Ti3Se4(10-10) on top of Ga7Te10(01-12) by r2SCAN+rVV10 with HSE06 band edges (remark: this method failed a lab check: a barrier's change between two metals on one substrate) -> electron barrier 0.48 eV, hole barrier 1.01 eV
monolayer MoS2 on Mg(0001) by r2SCAN+rVV10 with HSE06 band edges (remark: this method failed a lab check: a barrier's change between two contacts, against spectra) -> electron barrier 0.401 eV, hole barrier 1.676 eV
Hf5Si3 on Ge(111) by r2SCAN with HSE06 band edges -> electron barrier 0.445 eV, hole barrier 0.207 eV
Tb(10-10) on top of cubic CdS(110) by r2SCAN+rVV10 with HSE06 band edges (remark: this method failed a lab check: a barrier's change between two metals on one substrate; 4f levels left out) -> electron barrier -0.19 eV, hole barrier 2.30 eV
amorphous Y0.8Ta0.2O1.03N0.44 on 4H-SiC by r2SCAN with hybrid band edges (remark: a learned potential made the glass; this method failed a lab check: barrier for electrons) -> electron barrier -0.083 eV
Cr2AlC(0001) on top of Gd3GaO6(110) by r2SCAN+rVV10 with HSE06 band edges (remark: this method failed a lab check: a barrier's change between two metals on one substrate; 4f levels left out) -> electron barrier 2.16 eV, hole barrier 3.16 eV
ScAs(100) on top of BiFeO3(11-20) by r2SCAN+rVV10 with HSE06 band edges (remark: this method failed a lab check: a barrier's change between two metals on one substrate) -> electron barrier 1.08 eV, hole barrier 2.30 eV
Pm-3m ThRh3(100) on C2/m AlNbO4(001) by r2SCAN+rVV10 with HSE06 band edges (remark: this method failed a lab check: a barrier's change between two metals on one substrate) -> electron barrier 0.96 eV, hole barrier 4.15 eV
TaN(10-11) (P-6m2) on top of RbPrSe2(0001) by r2SCAN+rVV10 with HSE06 band edges (remark: this method failed a lab check: a barrier's change between two metals on one substrate; 4f levels left out) -> electron barrier 2.38 eV, hole barrier 0.14 eV
Hf2La2O7/GaN by r2SCAN with hybrid band edges (remark: a learned potential made the glass; this method failed a lab check: barrier for electrons) -> electron barrier 1.92 eV
interface between Ir(001) and ZnWO4(010) by r2SCAN+rVV10 with HSE06 band edges -> electron barrier 0.860 eV
interface between W(110) and ThO2(110) by r2SCAN+rVV10 with HSE06 band edges -> electron barrier 2.15 eV
NbB2(0001) on top of SnF3(111), coincidence cell 2 by r2SCAN+rVV10 with HSE06 band edges (remark: this method failed a lab check: a barrier's change between two metals on one substrate) -> electron barrier 1.48 eV, hole barrier 2.49 eV
interface between Ag(001) and polar orthorhombic hafnia-structured ZrO2(100) by r2SCAN+rVV10 with HSE06 band edges -> electron barrier 1.24 eV